Calculated properties

With r2SCAN meta-GGA, we obtain for monoclinic NaNi2AlO6 (sodium nickel aluminum oxide) in No. 12 a computed smallest direct band-gap energy Eg,dir of 2.04 eV.

With HSE06 hybrid DFT, we obtain for rhombohedral IrS2Br in No. 166 a computed smallest direct band-gap energy Eg,dir of 2.10 eV, a bandgap calculated with spin–orbit coupling (SOC) of 1.62 eV and a computed lowest direct energy gap with spin–orbit effects of 2.16 eV.

With TASK, we obtain for orthorhombic KYTe2O6 in No. 62 (r²SCAN-relaxed geometry) a computed smallest direct band-gap energy Eg,dir of 4.18 eV.

With HSE06 hybrid DFT, we obtain for rhombohedral Pb2AcUS6 (lead actinium uranium sulfide) in No. 146 a computed smallest direct band-gap energy Eg,dir of 2.18 eV.

With HSE06 hybrid DFT, we obtain for K2Sc2TeS6 in C2/m a computed smallest direct band-gap energy Eg,dir of 2.96 eV, a bandgap calculated with spin–orbit coupling (SOC) of 2.74 eV and a computed lowest direct energy gap with spin–orbit effects of 2.74 eV.

Calculations on orthorhombic Sr3Fe2CmO8 in No. 38 with HSE06 hybrid DFT yield a computed smallest direct band-gap energy Eg,dir of 1.18 eV and a bandgap calculated with spin–orbit coupling (SOC) of 1.00 eV.

With HSE06 hybrid DFT, we obtain for orthorhombic ZnFeF4 (zinc iron fluoride) in No. 65 a computed smallest direct band-gap energy Eg,dir of 3.19 eV.

Calculations on monoclinic CsTlHgCl4 (cesium thallium mercury chloride) in No. 11 with HSE06 hybrid DFT yield a computed smallest direct band-gap energy Eg,dir of 3.97 eV, a bandgap calculated with spin–orbit coupling (SOC) of 3.86 eV and a computed lowest direct energy gap with spin–orbit effects of 3.92 eV.